formula  space group  method  dense-line contrast of the mask [%]  best focus (BF) difference between two pitches on the photomask [nm]
HfTaC2  I41/amd  Meep, on r2SCAN  95.8  6.0